Computed values

MoW$_3$Te$_8$ (No. 187) by LDA (remark: doubtful: it includes the strain energy of another functional's geometry) -> E$_{mix}$ (ref. MoTe$_2$ and WTe$_2$, both P$\bar{6}$m2) -0.909 meV atom⁻¹